{"formula": "Cu with Na in solid solution", "xc": "r2SCAN", "change in stacking fault energy per unit solute concentration [mJ/m² per at.%]": -2.10, "stacking fault energy of the pure metal [mJ/m²]": 51.1, "excess volume per solute atom [Å3]": 7.10}